Calculated properties

[PBEsol+D3] SiBr3 (R-3): lowest zone-center optical phonon frequency (negative if imaginary) = 33.78 1/cm
[r2SCAN meta-GGA] Li2LaTa2O7 (I4/mmm), (001) surface, ending in half a plane of Li over O: outward displacement of the outermost Li atoms relative to the slab centre = -0.40 Å
[r2SCAN with HSE06 band edges] β-Ga2O3 (001) with a ScAg overlayer (remark: this method failed its lab check): hole injection barrier = 4.32 eV
[SevenNet-0 (machine-learned potential)] NbNi2 intermetallic (Cmcm), +0.8% biaxial strain in the (001) plane: lowest zone-center optical phonon frequency (negative if imaginary) = 102.7 1/cm
[r2SCAN with HSE06 band edges] Ag2Mo2O7 (P-1), S on O's site, site 2i at 0.14 0.75 0.84 (remark: further charges may be stable): (0/+) defect level above the top of the valence band = 0.85 eV, (0/+) defect level below the bottom of the conduction band = 2.23 eV
[HSE06 hybrid DFT] Ga2AsSb (Pmn21), Fe substituting for Ga (next to 1 As and 3 Sb), 1 in 16 (remark: doubtful: the run may have ended in a false, metastable or unconverged electronic or spin state): computed largest spacing between adjacent energy levels near the Fermi level = 0.330 eV, computed HOMO-LUMO gap = 0.000 eV, net μ_spin per cell = 3 Bohr magnetons, maximum local spin moment = 3.337 Bohr magnetons [experimental value: undoped GaAs0.5Sb0.5 (alloy, F-43m): band gap = 0.81 eV]
[r2SCAN meta-GGA] Li2GeTeO6 (R3): G-modulus = 39.4 GPa, tensile modulus = 103 GPa, Poisson ratio (ν) = 0.31, crystallographic density Dx = 4.96 g cm⁻³, bulk modulus = 78.0 GPa, elastic anisotropy index Aᵁ = 8.9
[r2SCAN with HSE06 band edges] crystalline VZrC2/amorphous HfO2 interface, with 4.5 O/nm² at the interface (remark: a learned potential made the glass; doubtful): hole injection barrier = 4.21 eV